{"compound": "Rb₂PdCdHgCl₈", "space_group": "Cm, #8", "method": "r2SCAN+D3(BJ)-ATM", "unit cell volume (26 atoms) [Å³]": 694.9, "volume per atom [Å³]": 26.73}
{"compound": "Cs₂LiPb₃I₉", "space_group": "P3̄m1, #164", "method": "PET-OMAD-S (machine-learned potential)", "volume of the conventional unit cell (Z = 1) [Å³]": 728.8, "volume per atom [Å³]": 48.58}
{"compound": "YRe₄Al₈", "space_group": "I4/mmm, #139", "method": "r2SCAN", "unit-cell volume [Å³]": 420.2, "number of atoms in the cell": 26}
{"compound": "TaWMoN3", "space_group": "P3m1", "method": "r2SCAN", "cell volume [Å³]": 62.18, "number of atoms in the cell": 6}
{"compound": "Y₂Pd₃Al₅", "space_group": "Ibam, #72", "method": "r2SCAN", "unit cell volume (40 atoms) [Å³]": 736.4}
{"compound": "SrGeSe₂", "space_group": "P2₁/c, #14", "method": "r2SCAN", "cell volume V (Z = 4) [Å³]": 456.5}
{"compound": "Sc₃Ni₁₅Rh₅P₆", "space_group": "R3m, #160", "method": "r2SCAN", "unit cell volume (hexagonal axes) [Å³]": 1070, "number of atoms in the cell": 87}
{"compound": "Mn₃Ge₅", "space_group": "P4̄n2, #118", "method": "r2SCAN", "conventional cell volume [Å³]": 481.6, "number of formula units Z": 4}
{"compound": "CdAl₄As₄Te", "space_group": "I4̄, #82", "method": "r2SCAN+rVV10", "unit-cell volume (Z = 2) [Å³]": 496.4}
{"compound": "BaO", "space_group": "P42/mnm", "method": "LDA", "unit cell volume [Å³]": 206.0, "number of atoms in the cell": 8, "volume per atom [Å³]": 25.74}
{"compound": "Zr₂MnZn", "space_group": "P4/mmm, #123", "method": "MS1", "conventional cell volume (4 atoms) [Å³]": 69.37, "volume per atom [Å³]": 17.34}
{"compound": "LiBeBO₃", "space_group": "Cc, #9", "method": "r2SCAN", "unit cell volume [Å³]": 187.2, "number of atoms in the cell": 24, "volume per atom [Å³]": 7.800}
{"compound": "AgHgZnInS₄", "space_group": "I4̄, #82", "method": "r2SCAN", "volume of the unit cell (Z = 2) [Å³]": 376.2}
{"compound": "Li₇TaO₆", "space_group": "R3, #146", "method": "PET-MAD-S 1.6+D3(BJ) (machine-learned potential)", "conventional cell volume (hexagonal axes) [Å³]": 376.9, "number of formula units Z": 3}
{"compound": "wurtzite AlSb", "space_group": "P63mc", "method": "PBEsol", "volume of the unit cell [Å³]": 117.3, "number of formula units Z": 2}
{"compound": "LuFe₂CoC", "space_group": "P4/mmm, #123", "method": "HSE06", "volume of the conventional unit cell [Å³]": 67.05, "number of formula units Z": 1}
{"compound": "LiLa4CuO8", "space_group": "Cmmm", "method": "r2SCAN", "unit cell volume [Å³]": 365.4, "number of formula units Z": 2, "volume per atom [Å³]": 13.05}
{"compound": "Li₂Mn₃Te₄", "space_group": "I4̄2m, #121", "method": "r2SCAN+rVV10", "unit cell volume [Å³]": 507.1, "number of formula units Z": 2}
{"compound": "TeBr₃", "space_group": "Cm, #8", "method": "HSE06+D3", "conventional cell volume (16 atoms) [Å³]": 589.9, "volume per atom [Å³]": 36.87}
{"compound": "TbSn₃Bi₅", "space_group": "P4/mmm, #123", "method": "r2SCAN+rVV10", "unit cell volume (9 atoms) [Å³]": 280.0}
{"compound": "La₃PtPd₈", "space_group": "R3̄m, #166", "method": "PBEsol", "volume of the conventional unit cell (hexagonal axes) [Å³]": 671.0, "number of formula units Z": 3, "volume per atom [Å³]": 18.64}
{"compound": "Cs2NaGdHF5", "space_group": "P3m1", "method": "r2SCAN", "volume of the conventional unit cell (Z = 3) [Å³]": 568.5}
{"compound": "Tl2NiMnCl6", "space_group": "P4/mmm", "method": "r2SCAN+U+rVV10", "unit cell volume (10 atoms) [Å³]": 234.3}
{"compound": "CdSnAsSb", "space_group": "Cm, #8", "method": "r2SCAN", "unit cell volume [Å³]": 253.3, "number of formula units Z": 2}